DFT results

CoFe in R$\bar{3}$m, rhombohedral | EAM (force field) | unit cell volume (hexagonal axes): 67.76 Å³ | number of formula units Z: 3
YRh$_3$C in Pm$\bar{3}$m, cubic | PET-OMAD-S (machine-learned potential) | cell volume (5 atoms): 69.88 Å³ | volume per atom: 13.98 Å³